Simulation summary

Task: estimate the r2SCAN+rVV10 result for AcH2I3 (space group C2/m).
Answer: electron occupation of the 6d subshell per actinium atom 1.7, electron occupation of the 5f subshell per actinium atom 0.5, occupied Ac 5f band centre relative to the VBM -1.86 eV, electron occupation of the 1s subshell per hydrogen atom 1.0, occupied H 1s band centre relative to the VBM -4.41 eV and electron occupation of the 5p subshell per iodine atom 5.3

Q: What does r²SCAN give for tetragonal K$_{4}$CdV$_{5}$O$_{15}$Cl (space group P4, no. 75)?
A: The electron occupation of the 2p subshell per oxygen atom is 4.8, the occupied O 2p band centre relative to the VBM is -2.03 eV, the electron occupation of the 3p subshell per chlorine atom is 5.7 and the occupied Cl 3p band centre relative to the VBM is -0.82 eV.

Q: What does r²SCAN give for orthorhombic Y$_{2}$Ga$_{3}$Ge (space group Pmm2, no. 25)?
A: The electron occupation of the 4s subshell per germanium atom is 1.2, the band center ε_4s − E$_{F}$ of occupied Ge states is -9.74 eV, the electron occupation of the 4p subshell per germanium atom is 3.0 and the band center ε_4p − E$_{F}$ of occupied Ge states is -3.65 eV.

Q: What does r²SCAN give for monoclinic Zn$_{2}$Ga$_{5}$ (space group C2/c, no. 15)?
A: The electron occupation of the 3d subshell per zinc atom is 9.9, the band center ε_3d − E$_{F}$ of occupied Zn states is -7.78 eV, the electron occupation of the 4s subshell per gallium atom is 1.3, the band center ε_4s − E$_{F}$ of occupied Ga states is -5.86 eV, the electron occupation of the 4p subshell per gallium atom is 2.2 and the band center ε_4p − E$_{F}$ of occupied Ga states is -4.13 eV.

Q: What does r²SCAN give for tetragonal La$_{5}$RuAg$_{4}$ (space group P4/mmm, no. 123)?
A: The electron occupation of the 4d subshell per silver atom is 9.7 and the band center ε_4d − E$_{F}$ of occupied Ag states is -5.09 eV.

Q: What does r2SCAN+rVV10 give for monoclinic Ba$_{3}$ScBi$_{3}$ (space group P2$_{1}$/c, no. 14)?
A: The electron occupation of the 6p subshell per bismuth atom is 4.7 and the occupied Bi 6p band centre relative to the VBM is -0.98 eV.

Q: What does r²SCAN give for NASICON-type TlTi$_{2}$(PO$_{4}$)$_{3}$?
A: The electron occupation of the 3p subshell per phosphorus atom is 1.0, the occupied P 3p band centre relative to the VBM is -5.35 eV, the electron occupation of the 2p subshell per oxygen atom is 5.0 and the occupied O 2p band centre relative to the VBM is -3.01 eV.

Task: estimate the r²SCAN result for trigonal La$_{3}$MgGa$_{2}$ (space group P$\bar{3}$m1, no. 164).
Answer: electron occupation of the 5d subshell per lanthanum atom 2.3, band center ε_5d − E$_{F}$ of occupied La states -1.53 eV, electron occupation of the 4f subshell per lanthanum atom 0.1, band center ε_4f − E$_{F}$ of occupied La states -0.85 eV, electron occupation of the 4s subshell per gallium atom 1.2 and band center ε_4s − E$_{F}$ of occupied Ga states -5.78 eV

Task: estimate the r²SCAN result for MgFe4B4 (space group P42/n).
Answer: electron occupation of the 3d subshell per iron atom 6.8, band center ε_3d − E$_{F}$ of occupied Fe states -2.59 eV, electron occupation of the 2p subshell per boron atom 2.8 and band center ε_2p − E$_{F}$ of occupied B states -4.34 eV

Task: estimate the r²SCAN result for orthorhombic CaIr$_{2}$In$_{5}$ (space group Immm, no. 71).
Answer: electron occupation of the 5d subshell per iridium atom 8.2, band center ε_5d − E$_{F}$ of occupied Ir states -2.32 eV, electron occupation of the 5s subshell per indium atom 1.1, band center ε_5s − E$_{F}$ of occupied In states -5.78 eV, electron occupation of the 5p subshell per indium atom 2.1 and band center ε_5p − E$_{F}$ of occupied In states -3.41 eV

Task: estimate the r²SCAN result for CaRh2Al (space group P4/mmm).
Answer: electron occupation of the 4d subshell per rhodium atom 8.7, band center ε_4d − E$_{F}$ of occupied Rh states -2.10 eV, electron occupation of the 3p subshell per aluminum atom 2.0 and band center ε_3p − E$_{F}$ of occupied Al states -3.50 eV

Q: What does r2SCAN+rVV10 give for orthorhombic KAuS (space group Cmcm, no. 63)?
A: The electron occupation of the 3p subshell per potassium atom is 6.0, the occupied K 3p band centre relative to the VBM is -13.73 eV, the electron occupation of the 5d subshell per gold atom is 9.6, the occupied Au 5d band centre relative to the VBM is -3.44 eV, the electron occupation of the 3p subshell per sulfur atom is 5.0 and the occupied S 3p band centre relative to the VBM is -2.65 eV.

Q: What does r2SCAN+rVV10 give for monoclinic CH$_{8}$N$_{3}$O$_{3}$P (space group P2$_{1}$, no. 4)?
A: The electron occupation of the 2p subshell per oxygen atom is 5.0, the occupied O 2p band centre relative to the VBM is -2.64 eV, the electron occupation of the 2p subshell per nitrogen atom is 4.2 and the occupied N 2p band centre relative to the VBM is -4.60 eV.

Task: estimate the r²SCAN result for hexagonal Y$_{3}$NiIn$_{2}$Ga$_{3}$ (space group P$\bar{6}$2m, no. 189).
Answer: electron occupation of the 4d subshell per yttrium atom 2.1, band center ε_4d − E$_{F}$ of occupied Y states -2.19 eV, electron occupation of the 3d subshell per nickel atom 8.8, band center ε_3d − E$_{F}$ of occupied Ni states -2.12 eV, electron occupation of the 5s subshell per indium atom 1.0 and band center ε_5s − E$_{F}$ of occupied In states -6.08 eV

Q: What does r2SCAN+U give for Rb4CuZn3F12 (space group I4/mmm)?
A: The electron occupation of the 2p subshell per fluorine atom is 5.8 and the occupied F 2p band centre relative to the VBM is -2.91 eV.

Task: estimate the r²SCAN result for triclinic CrPd$_{6}$Pt$_{2}$ (space group P$\bar{1}$, no. 2).
Answer: electron occupation of the 3d subshell per chromium atom 4.8, band center ε_3d − E$_{F}$ of occupied Cr states -1.97 eV, electron occupation of the 4d subshell per palladium atom 9.3, band center ε_4d − E$_{F}$ of occupied Pd states -2.69 eV, electron occupation of the 5d subshell per platinum atom 8.9 and band center ε_5d − E$_{F}$ of occupied Pt states -3.26 eV

Task: estimate the r2SCAN+rVV10 result for PdSe6I2 (space group P-1).
Answer: electron occupation of the 4d subshell per palladium atom 9.0, occupied Pd 4d band centre relative to the VBM -2.52 eV, electron occupation of the 4p subshell per selenium atom 4.0, occupied Se 4p band centre relative to the VBM -3.37 eV, electron occupation of the 5p subshell per iodine atom 5.3 and occupied I 5p band centre relative to the VBM -2.05 eV

Task: estimate the r²SCAN result for La2Ag3In4Ga (space group P-4m2).
Answer: electron occupation of the 5s subshell per indium atom 1.2, band center ε_5s − E$_{F}$ of occupied In states -5.75 eV, electron occupation of the 5p subshell per indium atom 2.3, band center ε_5p − E$_{F}$ of occupied In states -2.50 eV, electron occupation of the 4s subshell per gallium atom 1.1 and band center ε_4s − E$_{F}$ of occupied Ga states -6.52 eV

Q: What does r²SCAN give for Pt8Zn2As (space group P4/mmm)?
A: The electron occupation of the 4p subshell per arsenic atom is 3.5 and the band center ε_4p − E$_{F}$ of occupied As states is -5.39 eV.

Q: What does r²SCAN give for monoclinic MnAu$_{3}$Zn (space group P2$_{1}$/m, no. 11)?
A: The electron occupation of the 3d subshell per manganese atom is 5.5, the band center ε_3d − E$_{F}$ of occupied Mn states is -3.48 eV, the electron occupation of the 5d subshell per gold atom is 9.7, the band center ε_5d − E$_{F}$ of occupied Au states is -4.91 eV, the electron occupation of the 3d subshell per zinc atom is 10 and the band center ε_3d − E$_{F}$ of occupied Zn states is -7.71 eV.

Q: What does r²SCAN give for TlReO4 (space group P21/c)?
A: The electron occupation of the 2p subshell per oxygen atom is 4.7 and the occupied O 2p band centre relative to the VBM is -2.65 eV.

Q: What does r2SCAN+rVV10 give for tetragonal RbGaTe$_{2}$ (space group I4/mcm, no. 140)?
A: The electron occupation of the 4p subshell per rubidium atom is 6.0, the occupied Rb 4p band centre relative to the VBM is -11.09 eV, the electron occupation of the 4s subshell per gallium atom is 1.1, the occupied Ga 4s band centre relative to the VBM is -6.30 eV, the electron occupation of the 4p subshell per gallium atom is 1.9 and the electron occupation of the 5s subshell per tellurium atom is 1.7.

Task: estimate the r²SCAN result for monoclinic Sr$_{2}$GdNbO$_{6}$ (space group P2$_{1}$/c, no. 14).
Answer: electron occupation of the 2p subshell per oxygen atom 5.0 and occupied O 2p band centre relative to the VBM -1.68 eV

Q: What does r²SCAN give for tetragonal BaCuZnSn$_{2}$ (space group I$\bar{4}$m2, no. 119)?
A: The electron occupation of the 5s subshell per tin atom is 1.6, the band center ε_5s − E$_{F}$ of occupied Sn states is -7.44 eV, the electron occupation of the 5p subshell per tin atom is 3.6 and the band center ε_5p − E$_{F}$ of occupied Sn states is -2.45 eV.